Simulation summary

compound & symmetry & functional & result \\
\hline
PbO & Fmm2, no. 42 & r2SCAN+rVV10 & layer ionisation energy 5.09 eV; layer electron affinity 2.16 eV; layer thickness between outermost nuclei 2.77 Å; layer spacing in the crystal 6.89 Å; shortest contact between layers 4.12 Å \\
GaSbTe3 & P21/m & r2SCAN+rVV10 & layer ionisation energy 4.92 eV; layer electron affinity 4.53 eV; layer thickness between outermost nuclei 8.39 Å; layer strain when freed 0.0 %; layer spacing in the crystal 11.39 Å; shortest contact between layers 3.91 Å \\
Cd$_{2}$IBr$_{3}$ & C2/m, no. 12 & r2SCAN+rVV10 & layer ionisation energy 6.81 eV; layer electron affinity 3.46 eV; layer thickness between outermost nuclei 3.84 Å; layer spacing in the crystal 6.50 Å; shortest contact between layers 3.98 Å \\
LiYI4 & P2/m & r2SCAN+rVV10 & layer ionisation energy 6.64 eV; layer electron affinity 3.99 eV; layer thickness between outermost nuclei 3.59 Å; layer spacing in the crystal 6.96 Å; shortest contact between layers 4.25 Å \\